First-principles data

According to r2SCAN, La2CuIn (P4/mmm, #123) has an energy above the convex hull of 65 meV atom⁻¹, an E_coh of 3.90 eV per atom, a DOS(E_F) of 0.80 per eV per atom, a band value of the electronic specific heat coefficient of 7.60 mJ/(mol K²) and a density of 6.89 g cm⁻³.

At the r²SCAN+rVV10 level, FrPaZrTe5 (Pmma) shows a DOS(E_F) of 0.19 per eV per atom, a band value of the electronic specific heat coefficient of 3.52 mJ/(mol K²), a density of 6.97 g cm⁻³ and a DFT+SOC formation energy of -1.115 eV per atom.

According to r2SCAN, LaY2Fe (Pnma, #62) has an energy above the convex hull of 137 meV atom⁻¹, an E_coh of 4.08 eV per atom, a DOS(E_F) of 0.97 per eV per atom, a band value of the electronic specific heat coefficient of 9.20 mJ/(mol K²) and a density of 5.52 g cm⁻³.

At the r2SCAN level, RhIn3 (P42/mnm) shows a constant-volume heat capacity (Cv, 50 K) of 48.4 J/(mol K), a constant-volume heat capacity (Cv, 100 K) of 77.6 J/(mol K), a constant-volume heat capacity (Cv, 200 K) of 92.8 J/(mol K), a constant-volume heat capacity (Cv, 298 K) of 96.4 J/(mol K), a constant-volume heat capacity (Cv, 600 K) of 98.8 J/(mol K) and a constant-volume heat capacity (Cv, 1000 K) of 99.6 J/(mol K).

At the r2SCAN level, Ca3Pt8Ge (R3m, #160) shows an energy above the convex hull of 76 meV atom⁻¹, an E_coh of 5.44 eV per atom, a DOS(E_F) of 0.59 per eV per atom, a band value of the electronic specific heat coefficient of 16.6 mJ/(mol K²), a density of 12.99 g cm⁻³ and a DFT+SOC formation energy of -0.776 eV per atom.

At the r2SCAN level, HfNiRhIn (F-43m) shows an energy above the convex hull of 51 meV atom⁻¹, an E_coh of 5.32 eV per atom, a DOS(E_F) of 0.44 per eV per atom, a band value of the electronic specific heat coefficient of 4.16 mJ/(mol K²), a density of 11.76 g cm⁻³ and a DFT+SOC formation energy of -0.608 eV per atom.

According to r²SCAN+U, Bi4CoFe3O8(AsO4)4 (P-1) has an energy above the convex hull of 133 meV atom⁻¹, a DOS(E_F) of 0.13 per eV per atom, a band value of the electronic specific heat coefficient of 10.8 mJ/(mol K²), a density of 6.25 g cm⁻³ and a DFT+SOC formation energy of -1.270 eV per atom.

At the r2SCAN level, Ta2Mn3Co (R-3m, #166) shows an energy above the convex hull of 64 meV atom⁻¹, an E_coh of 5.17 eV per atom, a DOS(E_F) of 0.46 per eV per atom, a band value of the electronic specific heat coefficient of 6.54 mJ/(mol K²), a density of 11.8 g cm⁻³ and a DFT+SOC formation energy of -0.122 eV per atom.

According to r²SCAN+rVV10, BaRhS2 (Cmcm) has an energy above the convex hull of 112 meV atom⁻¹, an E_coh of 4.96 eV per atom, a DOS(E_F) of 0.46 per eV per atom, a band value of the electronic specific heat coefficient of 4.32 mJ/(mol K²) and a density of 5.17 g cm⁻³.

At the r²SCAN+U+rVV10 level, Rb3Mn2Cl7 (I4/mmm, #139) shows a constant-volume heat capacity (Cv, 50 K) of 138 J/(mol K), a constant-volume heat capacity (Cv, 100 K) of 226 J/(mol K), a constant-volume heat capacity (Cv, 200 K) of 276 J/(mol K), a constant-volume heat capacity (Cv, 298 K) of 288 J/(mol K), a constant-volume heat capacity (Cv, 600 K) of 296 J/(mol K) and a constant-volume heat capacity (Cv, 1000 K) of 299 J/(mol K).

At the r2SCAN level, MgTiZn3 (P-1, #2) shows an energy above the convex hull of 139 meV atom⁻¹, an E_coh of 2.25 eV per atom, a DOS(E_F) of 0.44 per eV per atom, a band value of the electronic specific heat coefficient of 5.20 mJ/(mol K²) and a density of 5.64 g cm⁻³.

According to r²SCAN+U+rVV10, Cs3Ag2MnBr9 (P-3m1) has an energy above the convex hull of 16 meV atom⁻¹, a DOS(E_F) of 0.27 per eV per atom, a band value of the electronic specific heat coefficient of 9.6 mJ/(mol K²) and a density of 4.97 g cm⁻³.

According to r²SCAN+U, Ag2CuFeO4 (P2/m, #10) has a constant-volume heat capacity (Cv, 50 K) of 32.8 J/(mol K), a constant-volume heat capacity (Cv, 100 K) of 73.6 J/(mol K), a constant-volume heat capacity (Cv, 200 K) of 132.0 J/(mol K), a constant-volume heat capacity (Cv, 298 K) of 161.6 J/(mol K), a constant-volume heat capacity (Cv, 600 K) of 188.0 J/(mol K) and a constant-volume heat capacity (Cv, 1000 K) of 195.2 J/(mol K).

According to r2SCAN, Nb5AlSb2 (I4/mcm, #140) has an energy above the convex hull of 15 meV atom⁻¹, an E_coh of 5.48 eV per atom, a DOS(E_F) of 0.45 per eV per atom, a band value of the electronic specific heat coefficient of 8.48 mJ/(mol K²), a density of 8.30 g cm⁻³ and a DFT+SOC formation energy of -0.377 eV per atom.

According to r2SCAN, Ca2Au2SbP (P3m1) has an energy above the convex hull of 58 meV atom⁻¹, an E_coh of 3.73 eV per atom, a DOS(E_F) of 0.07 per eV per atom, a band value of the electronic specific heat coefficient of 1.08 mJ/(mol K²), a density of 7.46 g cm⁻³ and a DFT+SOC formation energy of -0.919 eV per atom.

According to PBEsol+DMFT, CrIr3 (Pm-3m, #221) (+2.25% shear deformation between [110] and [001]) has a linear specific heat coefficient γ of 16.320 mJ/(mol K²).